First-principles data

DFT-HSE06 predicts that rubidium copper thorium sulfide (Rb2Cu2ThS4) (C2/m) has a net magnetic moment of 0.00 μB/formula unit.